a dielectric-dependent hybrid + spin-orbit coupling run on SrSnO3/LaScO3 heterostructure on LaInO3(001) (remark: this method failed a lab check: barrier for electrons) finished: conduction band step from SrSnO3 to LaScO3 = 2.682 eV